MnFe2PdNi2 (Pmmm)
functional: TASK
remark: not the ground state
density of states within about 0.2 eV of the Fermi level: 0.570 states/eV per atom
spin polarisation near the Fermi level: -54.59 %
largest spin moment on one atom: 3.719 μB

CuAl3 (Pm-3n)
functional: LDA
density of states within about 0.2 eV of the Fermi level: 0.391 states/eV per atom